Simulation summary

Q: What does a hydrogen-like model (on r2SCAN's band mass) give for an interstitial copper atom in Al2ZnGeN4 (space group I-42m) (remark: a hydrogen-like estimate)?
A: The donor level below the CBM is 0.05 eV.

Q: What does r2SCAN, against HSE06's band edges give for an arsenic-for-sulfur substitution in In4GeS4 (space group Pa-3)?
A: The donor level below the CBM is 0.89 eV, the EA − EV is 1.40 eV and the ionization energy of the deepest defect level, measured from the nearer band edge is 0.89 eV.

Q: What does r2SCAN, against HSE06's band edges give for a manganese-for-scandium substitution in Hf3Sc4O12 (space group P-1)?
A: The donor level below the CBM is 3.91 eV, the EA − EV is 3.13 eV and the ionization energy of the deepest defect level, measured from the nearer band edge is 2.88 eV.

Q: What does a hydrogen-like model (on r2SCAN's band mass) give for an interstitial sodium atom in Al2MgO4 spinel (space group Fd-3m) (remark: a hydrogen-like estimate)?
A: The donor level below the CBM is 0.09 eV and the ionization energy of the deepest defect level, measured from the nearer band edge is 0.09 eV.